[PBEsol] rock-salt BaO (Fm-3m): directional harmonic mean hole mass ⟨1/mh*⟩⁻¹ = 0.962 mₑ, G_Hill = 38.50 GPa, E_VRH = 99.20 GPa, elastic constant C11 = 138.2 GPa, elastic constant C12 = 48.14 GPa [lab value: shear modulus = 35.37 GPa (rock salt, 298 K, adiabatic, Hill average of single-crystal constants, ultrasonic pulse), C11 = 125.7 GPa (single crystal, 293 K, ultrasonic), C12 = 48.1 GPa (single crystal, 293 K, ultrasonic)]
[PBEsol] ScSbO3 (C2/m): directional harmonic mean hole mass ⟨1/mh*⟩⁻¹ = 1.427 mₑ
[HLE17] Mg2SnCdS4 (C2/m): directional harmonic mean hole mass ⟨1/mh*⟩⁻¹ = 0.740 mₑ
[PBEsol] Be2Zn4Se2TeS3 (Cm): directional harmonic mean hole mass ⟨1/mh*⟩⁻¹ = 0.336 mₑ, G_Hill = 36.20 GPa, E_VRH = 93.00 GPa, maximum zone-centre phonon frequency ω_max of the modelled cell = 532.0 cm^-1, ΔH_mix relative to BeZn2SeTe2 (P3m1) and BeZn2SeS2 (P3m1) = 3.950 meV/atom, Poisson's ratio (Voigt–Reuss–Hill average) = 0.284
[vdW-DF-cx] PbB2O4 (Cccm): directional harmonic mean hole mass ⟨1/mh*⟩⁻¹ = 1.581 mₑ
[r2SCAN+D4] C14H8N2Se3 (Pca21), at 8 gigapascals: directional harmonic mean hole mass ⟨1/mh*⟩⁻¹ = 1.060 mₑ
[SCAN+rVV10] GaAl4As4Sb (I-4m2): directional harmonic mean hole mass ⟨1/mh*⟩⁻¹ = 0.219 mₑ
[rev-vdW-DF2] Ag2HfBr5I (I4mm) (remark: doubtful): directional harmonic mean hole mass ⟨1/mh*⟩⁻¹ = 1.052 mₑ
[HSE06] ScInO3 (P2/m) (remark: doubtful): directional harmonic mean hole mass ⟨1/mh*⟩⁻¹ = 2.631 mₑ
[r2SCAN] Cu2InAlTeSe3 (P1): directional harmonic mean hole mass ⟨1/mh*⟩⁻¹ = 0.297 mₑ
[revTPSS] CaGeAs2O8 (C2/m) (remark: doubtful): directional harmonic mean hole mass ⟨1/mh*⟩⁻¹ = 1.903 mₑ
[PBEsol] NaSeO4 (P-1) (remark: doubtful): directional harmonic mean hole mass ⟨1/mh*⟩⁻¹ = 7.546 mₑ